| Compound | Space group | Case | Method | Result |
|---|---|---|---|---|
| Cu₂ZnSi₀.₅Ge₀.₅Te₄ | No. 121 | randomly mixed alloy | r²SCAN+rVV10 | energy of mixing 0.3 meV/atom; symmetric Margules parameter W 0.010 eV per shared site; volumetric mass density 5.91 g/cm^3; unit-cell volume increase over the Vegard value 0.0 % |
| RuSi0.233Sc0.767 | Pm-3m | random alloy | r2SCAN meta-GGA | energy of mixing -43.0 meV/atom; symmetric Margules parameter W -0.480 eV per shared site; volumetric mass density 7.71 g/cm^3; unit-cell volume increase over the Vegard value -0.1 % |
| Sc0.5Hf0.5Al3 | Pm-3m | random alloy | r2SCAN meta-GGA | energy of mixing -10.0 meV/atom; symmetric Margules parameter W -0.160 eV per shared site; volumetric mass density 4.74 g/cm^3; unit-cell volume increase over the Vegard value -0.2 % |
| Bi₀.₂₅Eu₀.₇₅VO₄ | No. 141 | randomly mixed alloy | r2SCAN meta-GGA | energy of mixing 0.4 meV/atom; symmetric Margules parameter W 0.013 eV per shared site; net spin magnetic moment per atom 0.75 Bohr magnetons per atom; volumetric mass density 5.55 g/cm^3; unit-cell volume increase over the Vegard value 0.0 % |
| Ca₄Ir₀.₇₅Pd₀.₂₅O₆ | No. 167 | randomly mixed alloy | r2SCAN meta-GGA | energy of mixing 0.4 meV/atom; symmetric Margules parameter W 0.023 eV per shared site; net spin magnetic moment per atom 0.07 Bohr magnetons per atom; volumetric mass density 5.08 g/cm^3; unit-cell volume increase over the Vegard value 0.0 % |
| GaSb0.933N0.067 | F-43m | random alloy | r²SCAN+rVV10 | energy of mixing 78.3 meV/atom; symmetric Margules parameter W 2.517 eV per shared site; volumetric mass density 5.69 g/cm^3; unit-cell volume increase over the Vegard value -0.2 % |
| CdSn₀.₅Si₀.₅P₂ | No. 122 | randomly mixed alloy | r²SCAN+rVV10 | energy of mixing 13.0 meV/atom; symmetric Margules parameter W 0.208 eV per shared site; volumetric mass density 4.46 g/cm^3; unit-cell volume increase over the Vegard value -0.1 % |
| Ca₀.₈₇₅Sr₀.₁₂₅V₄O₉ | No. 85 | randomly mixed alloy | r²SCAN+U | energy of mixing 0.7 meV/atom; symmetric Margules parameter W 0.095 eV per shared site; net spin magnetic moment per atom 0.00 Bohr magnetons per atom; volumetric mass density 3.76 g/cm^3; unit-cell volume increase over the Vegard value -0.3 % |
| InAlN (In fraction 0.883) | No. 186 | randomly mixed alloy | r2SCAN meta-GGA | energy of mixing 23.6 meV/atom; symmetric Margules parameter W 0.459 eV per shared site; volumetric mass density 6.61 g/cm^3; unit-cell volume increase over the Vegard value -0.2 % |
| Cd₀.₈₇₅Zn₀.₁₂₅GeP₂ | No. 122 | randomly mixed alloy | r2SCAN meta-GGA | energy of mixing 4.9 meV/atom; symmetric Margules parameter W 0.179 eV per shared site; volumetric mass density 4.52 g/cm^3; unit-cell volume increase over the Vegard value 0.0 % |